Calculated properties

With HSE, we obtain for Zr on La's site in La3AgSiSe7 (space group P63) a transition level above valence band (+1/0) of 1.69 eV and a transition level below conduction band (+1/0) of 0.67 eV.

Calculations on VTcO4 (space group I41md) (no spin) with r2SCAN+U yield an energy of formation of -2.04 eV/atom.

With r2SCAN with HSE06 band edges, we obtain for Cu vacancy in ilmenite-type CuVO3 (space group R-3) a transition level above valence band (0/-1) of 0.04 eV and a transition level below conduction band (0/-1) of 1.41 eV.

With HSE, we obtain for orthorhombic GeSi6Sn (space group P2221) (superlattice with a 2 + 2 repeat) a density of 3.407 g/cm³, a mean distance to the nearest neighbour of 2.392 Å, a lattice constant a of 5.606 Å, a lattice constant b of 11.18 Å, a lattice constant c of 5.597 Å and a mean distance from Ge to its 4 nearest neighbours of 2.437 Å.